Compound, Symmetry, Method, Unit-cell volume [Å³], Number of formula units Z
BaSrZrTiO6, #25, LDA, 130.5, 1